DFT results

r2SCAN+rVV10 predicts that Ag(110) on top of YNbO₄(010) (remark: this method failed a lab check: work of separation) has a work of separation per unit area of 0.555 J m-2.
r2SCAN+rVV10 predicts that P21/m Bi2In4S9(100) on P4mm BaTiO3(100) has a work of separation per unit area of 0.461 J m-2, a shortest nearest-neighbor distance across the interface of 2.23 Å and an interfacial dipole of 1.53 eV.
r2SCAN+rVV10 predicts that Sb₂Te₃(0001) on top of CaF₂(111) has a work of separation per unit area of 0.21 J m-2, a shortest nearest-neighbor distance across the interface of 3.26 Å and an interfacial dipole of 0.09 eV.
r2SCAN+rVV10 gives LaSF(001) on top of ScAuSn(100) a work of separation per unit area of 0.732 J m-2, a shortest nearest-neighbor distance across the interface of 2.52 Å and an interfacial dipole of -0.0660 eV.
r2SCAN+rVV10 gives Rh(111) on top of K₂O(111) (remark: this method failed a lab check: work of separation) a work of separation per unit area of 0.70 J m-2.
r2SCAN+rVV10 gives hexagonal MoS₂(0001) on top of hexagonal MoTe₂(0001) a work of separation per unit area of 0.326 J m-2, a shortest nearest-neighbor distance across the interface of 3.64 Å and an interfacial dipole of 0.103 eV.
r2SCAN+rVV10 predicts that Sr₂Ge(100) on top of hexagonal MoTe₂(0001) has a work of separation per unit area of 0.589 J m-2, a shortest nearest-neighbor distance across the interface of 3.24 Å and an interfacial dipole of -1.87 eV.
r2SCAN+rVV10 gives Cu₃Au(110) on top of TiTc(110) a work of separation per unit area of 3.63 J m-2, a shortest nearest-neighbor distance across the interface of 2.49 Å and a Φ(Cu₃Au) − Φ(TiTc) of 0.0776 eV.
r2SCAN+rVV10 gives Pm-3m FeCo(110) on Aea2 Si2CN4(100) (remark: this method failed a lab check: work of separation) a work of separation per unit area of 1.72 J m-2.
r2SCAN+rVV10 predicts that W₂B(001) on top of bcc W(110) has a work of separation per unit area of 6.50 J m-2, a shortest nearest-neighbor distance across the interface of 2.60 Å and a Φ(W₂B) − Φ(W) of 0.0975 eV.
r2SCAN+rVV10 gives CuAl₂(211) on top of AlSb(110) (remark: this method failed a lab check: work of separation) a work of separation per unit area of 1.18 J m-2.
r2SCAN+rVV10 predicts that Fm-3m SnTe(100) on Fm-3m KBr(100) has a work of separation per unit area of 0.328 J m-2, a shortest nearest-neighbor distance across the interface of 3.48 Å and an interfacial dipole of 0.917 eV.
r2SCAN+rVV10 predicts that Ag₂MoO₄(110) on top of Ga₂AsP(100) [zincblende (110)] has a work of separation per unit area of 1.12 J m-2, a shortest nearest-neighbor distance across the interface of 1.92 Å and an interfacial dipole of -0.06 eV.
r2SCAN+rVV10 predicts that TiAlN₂(001) [rock salt (100)] on top of InAs(110) (remark: this method failed a lab check: work of separation) has a work of separation per unit area of 1.19 J m-2.
r2SCAN+rVV10 predicts that hexagonal NbN(101̄0) on top of Si₂N₂O(010) (remark: this method failed a lab check: work of separation) has a work of separation per unit area of 1.28 J m-2.
r2SCAN+rVV10 predicts that Cu(111) on top of TaTe₄(100) has a work of separation per unit area of 1.21 J m-2, a shortest nearest-neighbor distance across the interface of 2.51 Å and a Φ(Cu) − Φ(TaTe₄) of 0.11 eV.
r2SCAN+rVV10 predicts that V₂AlC(0001) on top of TaTe₂(201̄) has a work of separation per unit area of 2.19 J m-2, a shortest nearest-neighbor distance across the interface of 2.57 Å and a Φ(V₂AlC) − Φ(TaTe₂) of 0.11 eV.
r2SCAN+rVV10 gives TbTe(100) on top of ThSe(100) a work of separation per unit area of 1.10 J m-2, a shortest nearest-neighbor distance across the interface of 3.17 Å and a Φ(TbTe) − Φ(ThSe) of 0.86 eV.
r2SCAN+rVV10 gives GaSb(110) on top of Gd₂O₃(110) a work of separation per unit area of 0.57 J m-2, a shortest nearest-neighbor distance across the interface of 1.87 Å and an interfacial dipole of 1.38 eV.
r2SCAN+rVV10 predicts that MnIr(112) on top of HgCdTe₂(112) [zincblende (110)] (remark: this method failed a lab check: work of separation) has a work of separation per unit area of 1.92 J m-2.
r2SCAN+rVV10 gives CdTe(110) on top of GeAsSe(001) a work of separation per unit area of 0.166 J m-2, a shortest nearest-neighbor distance across the interface of 3.55 Å and an interfacial dipole of -0.0343 eV.
r2SCAN+rVV10 predicts that P63mc InN(10-10) on P21/c SrBiO3(011) has a work of separation per unit area of 1.26 J m-2, a shortest nearest-neighbor distance across the interface of 2.14 Å and an interfacial dipole of 1.59 eV.
r2SCAN+rVV10 predicts that PtSb(101̄1) on top of CaCl₂(100) (remark: this method failed a lab check: work of separation) has a work of separation per unit area of 0.462 J m-2.
r2SCAN+rVV10 predicts that Ru(0001) on top of InSbS₃(001) (remark: this method failed a lab check: work of separation) has a work of separation per unit area of 2.15 J m-2.
r2SCAN+rVV10 predicts that P-3m1 NiTe2(0001) on I4/mmm Sr2TiO4(001) (remark: this method failed a lab check: work of separation) has a work of separation per unit area of 0.43 J m-2.
r2SCAN+rVV10 predicts that P4/nmm BaZrN2(001) on Immm Na2PtO2(010) has a work of separation per unit area of 0.694 J m-2, a shortest nearest-neighbor distance across the interface of 2.72 Å and an interfacial dipole of -0.499 eV.
r2SCAN+rVV10 gives R-3 ZnPdF6(01-12) on R-3 ZnSnF6(01-12) a work of separation per unit area of 1.08 J m-2, a shortest nearest-neighbor distance across the interface of 1.98 Å and an interfacial dipole of -0.0834 eV.
r2SCAN+rVV10 gives BaO(100) on top of c-BN(100) a work of separation per unit area of 2.36 J m-2, a shortest nearest-neighbor distance across the interface of 1.39 Å and an interfacial dipole of -3.31 eV.
r2SCAN+rVV10 predicts that ZrNi₃(101̄0) on top of ZnGeN₂(100) (remark: this method failed a lab check: work of separation) has a work of separation per unit area of 3.26 J m-2.
r2SCAN+rVV10 predicts that R3m GeTe(11-20) on P21/m ZrS3(001) has a work of separation per unit area of 0.273 J m-2, a shortest nearest-neighbor distance across the interface of 3.53 Å and an interfacial dipole of -0.0900 eV.
r2SCAN+rVV10 predicts that TiAl(101) on Al-ended Ti2AlN(0001) (211 MAX structure) has an interface separation energy of 3.01 J m-2, an adhesion energy Wad (capped at twice the metal's surface energy) of 3.01 J m-2, a Young–Dupré contact angle of 62 degrees and an interlayer distance at the interface of 2.31 Å.
r2SCAN+rVV10 gives Ni₃Se₂(101̄1) on top of tetragonal ZrO₂(001) (remark: this method failed a lab check: work of separation) a work of separation per unit area of 0.420 J m-2.